DFT results

| compound | space group | theory | result |
|---|---|---|---|
| LiLuCu2F8 | I422 | r2SCAN+U | magnitude of CQ(Lu) 778 MHz; highest Lu NQR frequency 167 MHz; EFG Vzz (Cu) -17.6 ×10²¹ V/m²; EFG asymmetry parameter η at the Cu site 0.02; magnitude of CQ(Cu) 93.4 MHz; highest Cu NQR frequency 46.7 MHz |
| Zr3Co2AuAl3 | P-62m | r2SCAN meta-GGA | magnitude of CQ(Co) 83.8 MHz; highest Co NQR frequency 18.0 MHz; EFG Vzz (Al) 2.00 ×10²¹ V/m²; EFG asymmetry parameter η at the Al site 0.61; magnitude of CQ(Al) 7.08 MHz; highest Al NQR frequency 2.00 MHz |
| HfTi2Zn9 | R-3m | r2SCAN meta-GGA | magnitude of CQ(Ti) 0.759 MHz; highest Ti NQR frequency 0.163 MHz |
| CsScSnI6 | P312 | r2SCAN+rVV10 | magnitude of CQ(Sc) 1.44 MHz; highest Sc NQR frequency 0.308 MHz; EFG Vzz (Sn) 0.039 ×10²¹ V/m²; EFG asymmetry parameter η at the Sn site 0.00; EFG Vzz (I) -21.5 ×10²¹ V/m²; EFG asymmetry parameter η at the I site 0.34 |